Simulation summary

Compound	Symmetry	Theory	Result
Au6ZnBi	#123	r²SCAN	resistivity times mean free path along worst axis 15.4 ×10⁻¹⁶ Ω m²
V4Mn2Ga3C3	#15	r²SCAN	resistivity times mean free path along worst axis 46.5 ×10⁻¹⁶ Ω m²; spin polarisation of current -47 %
Ag3TiS4	#121	r²SCAN	resistivity times mean free path along worst axis 68.4 ×10⁻¹⁶ Ω m²
ZnGa	#63	r²SCAN	resistivity times mean free path along worst axis 10.3 ×10⁻¹⁶ Ω m²
PrPdGa	#62	r²SCAN	resistivity times mean free path along worst axis 25.6 ×10⁻¹⁶ Ω m²
ZrCu	#8	r²SCAN	resistivity times mean free path along worst axis 23.1 ×10⁻¹⁶ Ω m²; spin polarisation of current 0.0 %
ordered Hf0.5Zr0.5Cu3	#25	r²SCAN	resistivity times mean free path along worst axis 17.1 ×10⁻¹⁶ Ω m²
MgPd5Ag2	I4/mmm	r²SCAN	resistivity times mean free path along worst axis 18.3 ×10⁻¹⁶ Ω m²
HfZr2Fe4As4	#6	r²SCAN	resistivity times mean free path along worst axis 131 ×10⁻¹⁶ Ω m²
FePt2Be	P4/mmm	r²SCAN	resistivity times mean free path along worst axis 9.62 ×10⁻¹⁶ Ω m²; spin polarisation of current 34 %
La3Mg7Ge4	C2/m	r²SCAN	resistivity times mean free path along worst axis 64.4 ×10⁻¹⁶ Ω m²
La2Ce3YN6	C2/m	r²SCAN	resistivity times mean free path along worst axis 41.6 ×10⁻¹⁶ Ω m²
SrPdCuAl5	#44	r²SCAN	resistivity times mean free path along worst axis 19.0 ×10⁻¹⁶ Ω m²
V2Ru	C2/m	r²SCAN	resistivity times mean free path along worst axis 9.37 ×10⁻¹⁶ Ω m²
LaYCo2Ge2C	Cm	r²SCAN	resistivity times mean free path along worst axis 38.1 ×10⁻¹⁶ Ω m²
Sc3S	#63	r²SCAN	resistivity times mean free path along worst axis 174 ×10⁻¹⁶ Ω m²